DFT results

GeNa₂S₅Zr in Cmc2₁, orthorhombic | HSE06 hybrid DFT | calculated direct gap E_g^dir 1.94 eV | calculated electronic band gap E_g with SOC included 1.94 eV